{"formula": "Sr8IrIn2", "sg": "C2/m", "xc": "r2SCAN meta-GGA", "shear modulus [GPa]": 11.6, "Young's modulus [GPa]": 29.5, "Poisson ratio": 0.28, "density [g/cm³]": 4.46, "hydrostatic bulk modulus [GPa]": 21.7, "universal anisotropy index": 0.67}
{"formula": "cubic La12Ni6Ga", "sg": "Im-3, #204", "xc": "r2SCAN meta-GGA", "shear modulus [GPa]": 12, "Young's modulus [GPa]": 32}
{"formula": "ThFe5", "sg": "P6/mmm", "xc": "r2SCAN meta-GGA", "shear modulus [GPa]": 58.3, "Young's modulus [GPa]": 152, "Poisson ratio": 0.30, "density [g/cm³]": 9.27, "hydrostatic bulk modulus [GPa]": 127, "universal anisotropy index": 0.31}
{"formula": "Ba16MnHf7O32", "sg": "P4/mmm", "xc": "r2SCAN meta-GGA", "shear modulus [GPa]": 62, "Young's modulus [GPa]": 157}
{"formula": "hexagonal BaSrGa2Ge2", "sg": "P6_3/mmc, #194", "xc": "r2SCAN meta-GGA", "shear modulus [GPa]": 39.5, "Young's modulus [GPa]": 92.9, "Poisson ratio": 0.18, "density [g/cm³]": 5.35, "hydrostatic bulk modulus [GPa]": 47.5, "universal anisotropy index": 0.12}
{"formula": "rhombohedral BaNi2(AsO4)2", "sg": "R-3, #148", "xc": "r2SCAN meta-GGA", "shear modulus [GPa]": 45, "Young's modulus [GPa]": 111}
{"formula": "Sr2Bi", "sg": "I4/mmm", "xc": "r2SCAN meta-GGA", "shear modulus [GPa]": 21, "Young's modulus [GPa]": 49}
{"formula": "orthorhombic RbGdZnO3", "sg": "Cmcm, #63", "xc": "r2SCAN meta-GGA", "shear modulus [GPa]": 22, "Young's modulus [GPa]": 58}
{"formula": "tetragonal Fe2NiPt", "sg": "P4/mmm, #123", "xc": "r2SCAN meta-GGA", "shear modulus [GPa]": 84, "Young's modulus [GPa]": 221}
{"formula": "orthorhombic Sr2NiCuAl4", "sg": "Amm2, #38", "xc": "r2SCAN meta-GGA", "shear modulus [GPa]": 40.1, "Young's modulus [GPa]": 97.3, "Poisson ratio": 0.21, "density [g/cm³]": 3.96, "hydrostatic bulk modulus [GPa]": 54.7, "universal anisotropy index": 0.56}
{"formula": "orthorhombic BaCrF5", "sg": "P2_12_12_1, #19", "xc": "r2SCAN+U", "shear modulus [GPa]": 26, "Young's modulus [GPa]": 67}
{"formula": "La2Zn4GaSi3", "sg": "P-4m2", "xc": "r2SCAN meta-GGA", "shear modulus [GPa]": 49.7, "Young's modulus [GPa]": 125, "Poisson ratio": 0.26, "density [g/cm³]": 6.10, "hydrostatic bulk modulus [GPa]": 85.3, "universal anisotropy index": 0.34}